Calculations on the V_{Ga}–Li_{Zn} pair in indium gallium zinc oxide [P2/m, #10] (ordered alloy structure) with r2SCAN (remark: Li_Zn–v_Ga(-3) can rearrange into a lower defect; Li_Zn–v_Ga can rearrange into a lower defect) yield a metastable (3-/2-) charge transition level above the VBM of 0.97 eV.

With r2SCAN, we obtain for N on Te's site next to a vacancy of Te in ZnTe [F-43m] (remark: the host may rearrange around N_Te–v_Te(-1); N_Te–v_Te can rearrange into a lower defect) a metastable acceptor ionization energy (1-/0) of 0.51 eV.

With HSE06, we obtain for Mg on Zr's site next to Mg on Zr's site in monoclinic ZrO2 [P21/c] a metastable (3-/2-) charge transition level above the VBM of 2.18 eV, a metastable (3-/2-) charge transition level below the CBM of 3.03 eV, a metastable (4-/3-) charge transition level above the VBM of 1.72 eV and a metastable (4-/3-) charge transition level below the CBM of 3.49 eV.

Calculations on C on N's site next to P on Si's site in β-Si3N4 [P63/m] with r2SCAN (remark: some electrons of C_N–P_Si(-4) may be the host's own; C_N–P_Si(-4) may not be converged) yield a metastable (4-/3-) charge transition level above the VBM of 4.71 eV.

Calculations on the H_{i}–Ag_{Zn} pair in cubic zinc(II) sulfide with r2SCAN yield a metastable (2-/1-) charge transition level above the VBM of 2.09 eV.

With r2SCAN, we obtain for the La_{Hf}–Al_{Hf} pair in monoclinic hafnium dioxide [P2_1/c, #14] (remark: the host may rearrange around Al_Hf–La_Hf(0)) a metastable acceptor ionization energy (1-/0) of 0.73 eV.

With r2SCAN, we obtain for the H_{i}–Si_{Y} pair in C-type yttrium(III) oxide a metastable (1+/2+) charge transition level above the VBM of 3.82 eV, a metastable (0/1+) charge transition level above the VBM of 1.71 eV and a metastable acceptor ionization energy (1-/0) of 4.41 eV.

With r2SCAN, we obtain for Al on Zr's site next to La on Zr's site in HfZrO4 [Pc] (an ordered alloy) a metastable (2-/1-) charge transition level above the VBM of 0.65 eV.

Calculations on F on O's site next to a vacancy of Sc in cubic Sc2O3 [Ia-3] with r2SCAN (remark: the host may rearrange around F_O–v_Sc(+1)) yield a metastable (0/1+) charge transition level above the VBM of 1.02 eV.

With r2SCAN, we obtain for the Y_{Ge}–F_{O} pair in alpha-quartz germanium oxide a metastable (2-/1-) charge transition level above the VBM of 3.61 eV.

With HSE06, we obtain for the H_{i}–Ge_{Si} pair in elemental silicon a metastable (0/1+) charge transition level above the VBM of 0.96 eV, a metastable donor ionization energy (0/1+) of 0.18 eV, a metastable acceptor ionization energy (1-/0) of 0.49 eV and a metastable (1-/0) charge transition level below the CBM of 0.65 eV.

With HSE06, we obtain for the Y_{Ti}–Al_{Ti} pair in anatase (titanium(IV) oxide) a metastable acceptor ionization energy (1-/0) of 1.41 eV, a metastable (1-/0) charge transition level below the CBM of 2.24 eV, a metastable (2-/1-) charge transition level above the VBM of 1.12 eV and a metastable (2-/1-) charge transition level below the CBM of 2.53 eV.

With HSE06, we obtain for Al on Zn's site next to a vacancy of Se in zinc-blende ZnSe [F-43m] a metastable (2+/3+) charge transition level above the VBM of 0.84 eV, a metastable (2+/3+) charge transition level below the CBM of 1.58 eV, a metastable (1+/2+) charge transition level above the VBM of 0.66 eV and a metastable (1+/2+) charge transition level below the CBM of 1.75 eV.

Calculations on the point defect N_{O} in beta-gallia with PBE0 yield a metastable (3+/4+) charge transition level above the VBM of 1.46 eV and a metastable (2+/3+) charge transition level above the VBM of 1.25 eV.

With r2SCAN, we obtain for P on Si's site in ZrSiO4 [I41/amd] (remark: some electrons of P_Si(-3) may be the host's own) a metastable (3-/2-) charge transition level above the VBM of 4.68 eV.

Calculations on Zn on Al's site next to interstitial H in α-Al2O3 [R-3c] with HSE06 yield a metastable acceptor ionization energy (1-/0) of 6.81 eV, a metastable (1-/0) charge transition level below the CBM of 1.30 eV, a metastable (2-/1-) charge transition level above the VBM of 5.26 eV and a metastable (2-/1-) charge transition level below the CBM of 2.85 eV.

With HSE06, we obtain for Si on B's site next to interstitial H in BN [F-43m] a metastable (1+/2+) charge transition level above the VBM of 3.01 eV, a metastable (1+/2+) charge transition level below the CBM of 2.78 eV, a metastable (0/1+) charge transition level above the VBM of 1.94 eV and a metastable donor ionization energy (0/1+) of 3.85 eV.